Calculated properties

Crystal	Symmetry	Theory	Result
As4 Cd2 Si1 Sn1	I-42m	GGA-PBEsol	unit-cell volume (16 atoms) 411.7 Å³; volume per atom 25.73 Å³
2H-SnS2	P-3m1	PET-OMat-S+D3(BJ) (machine-learned potential)	volume of the conventional unit cell (3 atoms) 67.81 Å³
Li1 Mn1 Te2	P4/mmm	r²SCAN	conventional cell volume 94.12 Å³; number of formula units Z 1
Ge2 K1 Rh2	I4/mmm	GGA-PBEsol	unit cell volume 192.6 Å³; number of formula units Z 2; volume per atom 19.26 Å³
Hf2ZrN4	Pnma	r²SCAN	unit-cell volume (28 atoms) 325.4 Å³
K1 Mn1 Se2	I-4m2	GGA-PBEsol	volume of the conventional unit cell 202.6 Å³; number of formula units Z 2
TlLa2InO6	P21/c	r²SCAN	volume of the conventional unit cell 292.6 Å³; number of formula units Z 2
CsGeF3	R3c	DFT-LDA	cell volume V (hexagonal axes) 568.0 Å³; number of atoms in the cell 30; volume per atom 18.93 Å³